Simulation summary

Calculations on Ta₅Nb₄In₂ [C2/m, no. 12] with r²SCAN yield a states at the Fermi level per eV per atom of its element (Ta 5d) of 0.90, a states at the Fermi level per eV per atom of its element (Nb 4d) of 1.03, a states at the Fermi level per eV per atom of its element (In 5s) of 0.044 and a states at the Fermi level per eV per atom of its element (In 5p) of 0.35.
With r2SCAN+rVV10, we obtain for TcH3C2O2Cl2 [P-1] a field gradient Vzz (Tc) of 22.1 ×10²¹ V/m², a field gradient's asymmetry (Tc) of 0.21, a quadrupole coupling size (Tc) of 69.0 MHz and a highest NQR line (Tc) of 11.5 MHz.
Calculations on the (103) facet of Ta₂Sn [I4/mmm, no. 139] with r2SCAN+rVV10 yield a work function of 4.46 eV.
Calculations on Hg₄MgSe₄Te [Imm2, no. 44] with PET-OMat-S+D3(BJ) (machine-learned potential) yield a shear modulus (Hill average) of 12.71 GPa, a Young's modulus (Hill average) of 34.88 GPa, a Poisson's ratio (Hill average) of 0.372, a longitudinal speed of sound in a polycrystal of 2.978 km/s, a transverse speed of sound in a polycrystal of 1.344 km/s and an elastic Debye temperature of 145.3 K.
With r²SCAN, we obtain for Ac2HgPuO8 [P2/m] a calculated band gap of 0.35 eV.
Calculations on GdYO₃ [Pnma, no. 62] with r2SCAN shifted to the HSE06 gap yield an onset of direct absorption at 1 per μm of 5.96 eV, a calculated onset above band gap of 0.25 eV, an onset of direct absorption at 10 per μm of 6.28 eV, a direct absorption at 589 nm of 0.00 per μm and an efficiency of an ideal solar cell 0.5 μm thick by direct absorption of 0.0 %.
With r²SCAN, we obtain for LiBaScF₆ [P-31c, no. 163] a nearest neighbours (Sc–F) of 2.02 Å, a nearest neighbours (Li–F) of 2.04 Å and a nearest neighbours (Ba–F) of 2.62 Å.
With r2SCAN + spin-orbit coupling, we obtain for conduction electrons in Sr₂MgTeO₆ [C2/m, no. 12] a Seebeck coefficient at 900 K (doping 1e+18 per cm³) of -535 μV/K, a Seebeck coefficient at 900 K (doping 1e+19 per cm³) of -339 μV/K and a Seebeck coefficient at 900 K (doping 1e+20 per cm³) of -157 μV/K.